{"formula": "Tl5OsO6", "sg": "C2/m", "xc": "DFT (r2SCAN)", "unit cell volume (Z = 2) [Å³]": 422.9}